DFT results

Calculations on La8RuRh2Pd intermetallic (P2/m) with DFT-r2SCAN yield a free-carrier plasma frequency of 2.46 eV, an RMS Fermi velocity of 2.92 ×10⁵ m/s, a bulk resistivity × electron mean free path of 25.6 ×10⁻¹⁶ Ω m², a lowest plasma frequency ω_p of 2.37 eV, an ω_p,max of 2.58 eV and a resistivity × MFP along the best axis of 23.3 ×10⁻¹⁶ Ω m².